Q: What does r²SCAN shifted to the HSE06 gap give for RbSrPdF6 [No. 74]?
A: The refractive index at 589 nm (along a) is 1.59, the refractive index at 589 nm (along b) is 1.76 and the refractive index at 589 nm (along c) is 1.61.

Q: What does r²SCAN+rVV10 shifted to the HSE06 gap give for TeOF2 [Pca21]?
A: The refractive index at 589 nm (along a) is 1.88, the refractive index at 589 nm (along b) is 1.80 and the refractive index at 589 nm (along c) is 1.93.